DFT results

DFT (r2SCAN) predicts that MgP2 in P43212 has an elastic constant (C11) of 81.4 GPa, an elastic constant (C12) of 48.3 GPa, an elastic constant (C13) of 43.0 GPa, an elastic constant (C33) of 93.6 GPa, an elastic constant (C44) of 24.8 GPa and an elastic constant (C66) of 37.3 GPa.

r2SCAN+U+rVV10 gives MoF4 in P1 an elastic constant (C45) of -0.3 GPa, an elastic constant (C46) of 0.7 GPa and an elastic constant (C56) of 0.1 GPa.

DFT (r2SCAN) gives Ti2MoB6 in P6/mmm an elastic constant (C11) of 657 GPa, an elastic constant (C12) of 102 GPa, an elastic constant (C13) of 146 GPa, an elastic constant (C33) of 457 GPa and an elastic constant (C44) of 243 GPa.

DFT (r2SCAN) gives Sr3Ca4Sn4 in Immm an elastic constant (C11) of 68.2 GPa, an elastic constant (C12) of 26.1 GPa, an elastic constant (C13) of 11.0 GPa, an elastic constant (C22) of 40.5 GPa, an elastic constant (C23) of 19.3 GPa and an elastic constant (C33) of 71.3 GPa.